NaLi2F3 (space group Immm, orthorhombic) was studied in PBEsol, where its average distance from Na to its 6 nearest neighbors equals 2.211 Å.